DFT results

When Sr₃CuTiO₆ (space group C2/c) is calculated with DFT (PBEsol), the volume of the unit cell (44 atoms) is 592.3 Å³.

When epsilon-Cu₃Sn (space group Pmmn) is calculated with optB86b-vdW, the volume of the conventional unit cell (8 atoms) is 114.3 Å³ and the volume per atom is 14.28 Å³.

We ran DFT (PBEsol) on PbGeAs₂ (space group I-42d) and found that its volume of the unit cell (16 atoms) is 404.6 Å³.

When W₂MoPt (space group P4/mmm) is calculated with r2SCAN meta-GGA, the cell volume is 62.09 Å³, the number of formula units Z is 1 and the volume per atom is 15.52 Å³.

When CuAuCdSnTe₄ (space group I-4) is calculated with DFT (PBEsol), the conventional cell volume is 493.8 Å³ and the number of formula units Z is 2.

When Th₂CCl₃ (space group C2/m) is calculated with r2SCAN+rVV10, the unit cell volume (Z = 4) is 613.4 Å³.

We ran r2SCAN+rVV10 on Li₂PdSn (space group Fm-3m) and found that its cell volume is 239.0 Å³ and its number of formula units Z is 4.

When C6H6BIO2 (space group P-1) is calculated with rVV10, the unit cell volume (Z = 2) is 373.5 Å³ and the volume per atom is 11.67 Å³.

We ran DFT (PBEsol) on Pd₉CdIn₂ (space group P-3m1) and found that its cell volume V is 187.1 Å³ and its number of formula units Z is 1.

We ran PET-OMAD-S (machine-learned potential) on ReO3-type scandium(III) fluoride and found that its volume of the unit cell (Z = 1) is 65.11 Å³ and its volume per atom is 16.28 Å³.

We ran r2SCAN meta-GGA on NaCaAsO4 (space group I-4) and found that its unit-cell volume (Z = 2) is 242.4 Å³.

When In₄AlAs₄Sb (space group R3m) is calculated with HSE06 hybrid DFT, the cell volume (hexagonal axes) is 858.8 Å³, the number of atoms in the cell is 30 and the volume per atom is 28.63 Å³.

When Ta4C5 (space group I4/m) is calculated with DFT (PBE), the conventional cell volume (18 atoms) is 218.3 Å³.

When WCoPt₂ (space group I4/mmm) is calculated with r2SCAN meta-GGA, the unit cell volume (8 atoms) is 113.8 Å³.

We ran HSE06 hybrid DFT on Ta6W4CuRh (space group I4/mmm) and found that its unit cell volume (Z = 2) is 394.5 Å³.

When MgCdCr₃O₈ (space group P6₃mc) is calculated with PBE+U, the unit cell volume is 303.9 Å³, the number of formula units Z is 2 and the volume per atom is 11.69 Å³.

When AgCdSbS4 (space group P1) is calculated with DFT (PBEsol), the unit cell volume is 519.3 Å³ and the number of formula units Z is 3.

When AgZn₂AlSe₄ (space group I-42m) is calculated with PET-MAD-S 1.6 (machine-learned potential), the conventional cell volume is 378.3 Å³, the number of atoms in the cell is 16 and the volume per atom is 23.64 Å³.

When CaB2C2 (space group Pnnm) is calculated with MACE-MPA-0 (machine-learned potential), the conventional cell volume (Z = 2) is 111.1 Å³.

We ran vdW-DF2 on delta-caesium lead triiodide (space group Pnma) and found that its unit cell volume (20 atoms) is 992.0 Å³ and its volume per atom is 49.60 Å³.

When dimolybdenum nitride (Mo₂N) (space group R-3m) is calculated with DFT (PBE), the cell volume (hexagonal axes) is 108.9 Å³ and the number of atoms in the cell is 9.

When In₃AlP₃Sb (space group Cm) is calculated with SevenNet-l3i5 (machine-learned potential), the unit-cell volume is 434.1 Å³ and the number of formula units Z is 2.

When Ru₂ZrSi (space group Fm-3m) is calculated with r2SCAN meta-GGA, the unit cell volume is 235.7 Å³ and the number of atoms in the cell is 16.

When CaCe₂RhPt₂Pb₃ (space group Amm2) is calculated with r2SCAN meta-GGA, the cell volume V (18 atoms) is 423.5 Å³.

We ran r2SCAN meta-GGA on Sn3SbO4F3 (space group R3) and found that its cell volume V (hexagonal axes, Z = 3) is 591.1 Å³.

We ran vdW-DF2 on strontium thioaluminate (SrAl₂S₄) (space group I422) and found that its conventional cell volume is 351.2 Å³ and its number of formula units Z is 2.

When BaPbGe₂O₆ (space group Fm-3m) is calculated with MACE-MPA-0 (machine-learned potential), the conventional cell volume (40 atoms) is 492.7 Å³.

We ran DFT (PBEsol) on CaV₄O₈ (space group R-3m) and found that its cell volume V (hexagonal axes, 39 atoms) is 467.0 Å³.

When Cu₂AuGe₄ (space group C2/m) is calculated with r2SCAN meta-GGA, the conventional cell volume (Z = 2) is 239.4 Å³ and the volume per atom is 17.10 Å³.

When VRhSb (space group Pnma) is calculated with r2SCAN meta-GGA, the unit cell volume (Z = 4) is 207.5 Å³.

When CoCu (space group P6₃/mmc) is calculated with r2SCAN meta-GGA, the volume of the conventional unit cell is 45.00 Å³ and the number of atoms in the cell is 4.

When Mg2YSc3Pd6 (space group I4mm) is calculated with r2SCAN meta-GGA, the volume of the conventional unit cell (24 atoms) is 427.9 Å³.